First-principles data

When HfTiV$_2$O$_8$ (hafnium titanium vanadium oxide) (space group C222) is calculated with vdW-DF-cx (remark: another spin order may be lower), the magnetic moment is 1.93 μB/formula unit.

When the V-Pd compound V$_5$Pd (space group F-43m) is calculated with DFT-PBE, the magnetic moment is 1.73 μB/formula unit.